First-principles data

formula & space group & system & method & remark & result & measured \\
\hline
HoFe3Au2 & P6/mmm, hexagonal & fixed HoFe3Cu2 cell & PBEsol+DMFT & - & linear specific heat coefficient γ 78.84 mJ/(mol K²) & - \\
Ag2PO4 & I4/mmm, tetragonal & - & DFT (r2SCAN) & - & energy above the hull (EAH) 114 meV per atom; cohesive energy E_c 4.15 eV per atom; total DOS at the Fermi energy 0.38 per eV per atom; Sommerfeld constant without mass enhancement 6.16 mJ/(mol K²); ρ 4.31 g/cm3 & - \\
Co2In3 & P-3m1, trigonal & (10-10)-oriented surface, film thickness 11.3 Å & PBEsol+DMFT & - & linear specific heat coefficient γ 29.640 mJ/(mol K²) & - \\
Mg2Rh3P & R-3m & - & DFT (r2SCAN) & - & energy above the hull (EAH) 47 meV per atom; cohesive energy E_c 4.51 eV per atom; total DOS at the Fermi energy 0.52 per eV per atom; Sommerfeld constant without mass enhancement 7.38 mJ/(mol K²); ρ 7.19 g/cm3 & - \\
Ta2NbSiC4 & P3m1 & - & PBEsol+DMFT & - & linear specific heat coefficient γ 9.352 mJ/(mol K²) & - \\
Sc2IrSi2 & P4/mbm, tetragonal & - & DFT (r2SCAN) & - & energy above the hull (EAH) 12 meV per atom; cohesive energy E_c 5.99 eV per atom; total DOS at the Fermi energy 0.57 per eV per atom; Sommerfeld constant without mass enhancement 6.75 mJ/(mol K²); ρ 6.82 g/cm3; spin-orbit-corrected formation energy per atom -1.081 eV per atom & - \\
Sr6CoRu2O12 & C2/m, monoclinic & - & r²SCAN+U & - & S_vib at 50 K 36 J/(mol K); S_vib at 100 K 136 J/(mol K); S_vib at 200 K 340 J/(mol K); S_vib at 298 K 500 J/(mol K); S_vib at 600 K 830 J/(mol K); S_vib at 1000 K 1088 J/(mol K) & - \\
Sr2Ti4O9F2 & C2/m & - & DFT (r2SCAN) & - & S_vib at 50 K 22 J/(mol K); S_vib at 100 K 87 J/(mol K); S_vib at 200 K 226 J/(mol K); S_vib at 298 K 347 J/(mol K); S_vib at 600 K 602 J/(mol K); S_vib at 1000 K 809 J/(mol K) & - \\
WV2S2Se4 & P3m1, trigonal & strained +1.5% in shear between [11-20] and [1-100] & PBEsol+DMFT & - & linear specific heat coefficient γ 27.945 mJ/(mol K²) & - \\
Mg3ZnSe4 & P-43m & - & r²SCAN+rVV10 & - & heat capacity at constant volume (50 K) 59.2 J/(mol K); heat capacity at constant volume (100 K) 116.8 J/(mol K); heat capacity at constant volume (200 K) 168.8 J/(mol K); heat capacity at constant volume (298 K) 184.0 J/(mol K); heat capacity at constant volume (600 K) 195.2 J/(mol K); heat capacity at constant volume (1000 K) 198.4 J/(mol K) & - \\
non-crystalline HfSiAlOx (Hf:Si:Al = 55:34:11) & - & - & r²SCAN+rVV10 & a learned potential made the glass & vibrational contribution to the entropy at room temperature 2.12 k_B per atom; E_ZPE 82.3 meV per atom & - \\
NiSn3 & P63/m, hexagonal & - & PBEsol+DMFT & - & linear specific heat coefficient γ 3.820 mJ/(mol K²) & - \\
ZnO (zinc oxide) & F-43m, cubic & - & r²SCAN, harmonic & - & upper-to-lower edge frequency ratio of the lowest phonon band gap (r2SCAN, 1 if no gap) 1.47; zero-point energy E_ZP from r2SCAN phonons 59.3 meV per atom; r²SCAN-calculated S_vib at 298 K 44.2 J/(mol K) & ZnO (P63mc): standard entropy = 44 J/(mol K) (298 K) \\
Zr2Nb2Pt & I4/mmm, tetragonal & - & DFT (r2SCAN) & - & energy above the hull (EAH) 12 meV per atom; cohesive energy E_c 6.47 eV per atom; total DOS at the Fermi energy 0.89 per eV per atom; Sommerfeld constant without mass enhancement 10.50 mJ/(mol K²); ρ 9.84 g/cm3; spin-orbit-corrected formation energy per atom -0.477 eV per atom & - \\
Magnéli phase V7O13 & - & - & r²SCAN+U & - & energy above the hull (EAH) 4 meV per atom; total DOS at the Fermi energy 0.08 per eV per atom; Sommerfeld constant without mass enhancement 4.0 mJ/(mol K²); ρ 4.66 g/cm3 & - \\
Ca2Ga3Sn & Cm, monoclinic & - & DFT (r2SCAN) & - & energy above the hull (EAH) 74 meV per atom; cohesive energy E_c 3.18 eV per atom; total DOS at the Fermi energy 0.36 per eV per atom; Sommerfeld constant without mass enhancement 5.16 mJ/(mol K²); ρ 4.94 g/cm3; spin-orbit-corrected formation energy per atom -0.525 eV per atom & - \\
Ti4Cr4C3N & I4mm, tetragonal & - & PBEsol+DMFT & - & linear specific heat coefficient γ 16.25 mJ/(mol K²) & - \\
Sr2YCu3O7 & Pmmm, orthorhombic & - & DFT (r2SCAN) & - & energy above the hull (EAH) 19 meV per atom; cohesive energy E_c 5.10 eV per atom; total DOS at the Fermi energy 0.18 per eV per atom; Sommerfeld constant without mass enhancement 5.6 mJ/(mol K²); ρ 5.83 g/cm3 & - \\
Y5ZrRu6 & Immm, orthorhombic & - & DFT (r2SCAN) & - & energy above the hull (EAH) 30 meV per atom; cohesive energy E_c 5.71 eV per atom; total DOS at the Fermi energy 0.53 per eV per atom; Sommerfeld constant without mass enhancement 14.9 mJ/(mol K²); ρ 8.28 g/cm3 & - \\
amorphous In60Sn35Ga5 oxide & - & - & r²SCAN+rVV10 & a learned potential made the glass & vibrational contribution to the entropy at room temperature 2.57 k_B per atom; E_ZPE 63.8 meV per atom & - \\
Ni4Pd3Pt2 & C2/m, monoclinic & - & DFT (r2SCAN) & - & energy above the hull (EAH) 31 meV per atom; cohesive energy E_c 4.74 eV per atom; total DOS at the Fermi energy 0.83 per eV per atom; Sommerfeld constant without mass enhancement 17.55 mJ/(mol K²); ρ 13.07 g/cm3; spin-orbit-corrected formation energy per atom -0.037 eV per atom & - \\
Sc2Pt4GaSi & Amm2, orthorhombic & - & DFT (r2SCAN) & - & energy above the hull (EAH) 6 meV per atom; cohesive energy E_c 5.95 eV per atom; total DOS at the Fermi energy 0.26 per eV per atom; Sommerfeld constant without mass enhancement 4.96 mJ/(mol K²); ρ 12.43 g/cm3; spin-orbit-corrected formation energy per atom -1.134 eV per atom & - \\
NiTa2Te2O10 & P-1 & - & r²SCAN+U & - & S_vib at 50 K 22 J/(mol K); S_vib at 100 K 80 J/(mol K); S_vib at 200 K 200 J/(mol K); S_vib at 298 K 303 J/(mol K); S_vib at 600 K 525 J/(mol K); S_vib at 1000 K 706 J/(mol K) & - \\
MoCrGaC & P-3m1, trigonal & - & PBEsol+DMFT & - & linear specific heat coefficient γ 9.436 mJ/(mol K²) & - \\
Y2PtB10 & Pbam, orthorhombic & - & DFT (r2SCAN) & - & energy above the hull (EAH) 0.0 meV per atom; cohesive energy E_c 6.41 eV per atom; total DOS at the Fermi energy 0.14 per eV per atom; Sommerfeld constant without mass enhancement 4.2 mJ/(mol K²); ρ 5.95 g/cm3; spin-orbit-corrected formation energy per atom -0.572 eV per atom & - \\
Y5Pt2Bi & I4/mcm, tetragonal & - & DFT (r2SCAN) & - & energy above the hull (EAH) 8 meV per atom; cohesive energy E_c 5.31 eV per atom; total DOS at the Fermi energy 0.80 per eV per atom; Sommerfeld constant without mass enhancement 15.20 mJ/(mol K²); ρ 8.25 g/cm3; spin-orbit-corrected formation energy per atom -1.013 eV per atom & - \\
Zr2Ni2Sn & P42/mnm & (100) surface, 3.5 Å film & PBEsol+DMFT & - & linear specific heat coefficient γ 16.725 mJ/(mol K²) & - \\
Hf2Zr13 & P-1 & - & DFT (r2SCAN) & - & energy above the hull (EAH) 37 meV per atom; cohesive energy E_c 5.76 eV per atom; total DOS at the Fermi energy 0.83 per eV per atom; Sommerfeld constant without mass enhancement 29.4 mJ/(mol K²); ρ 7.37 g/cm3; spin-orbit-corrected formation energy per atom 0.024 eV per atom & - \\
Ag3CrS4 & Pmn21, orthorhombic & - & DFT (r2SCAN) & - & energy above the hull (EAH) 119 meV per atom; cohesive energy E_c 3.29 eV per atom; total DOS at the Fermi energy 0.45 per eV per atom; Sommerfeld constant without mass enhancement 8.40 mJ/(mol K²); ρ 4.82 g/cm3 & - \\
LaCoIn5 & P4/mmm, tetragonal & - & DFT (r2SCAN) & - & S_vib at 50 K 47.6 J/(mol K); S_vib at 100 K 126.7 J/(mol K); S_vib at 200 K 233.8 J/(mol K); S_vib at 298 K 301.0 J/(mol K); S_vib at 600 K 421.4 J/(mol K); S_vib at 1000 K 510.3 J/(mol K) & - \\
Ti3CAsN & P-3m1, trigonal & - & DFT (r2SCAN) & - & energy above the hull (EAH) 67 meV per atom; cohesive energy E_c 6.18 eV per atom; total DOS at the Fermi energy 0.24 per eV per atom; Sommerfeld constant without mass enhancement 3.36 mJ/(mol K²); ρ 5.68 g/cm3 & - \\
Ni3Ga & Pm-3m, cubic & - & PBEsol+DMFT & - & linear specific heat coefficient γ 22.700 mJ/(mol K²) & Sommerfeld coefficient = 24 mJ/(mol K²) (Cu3Au type) \\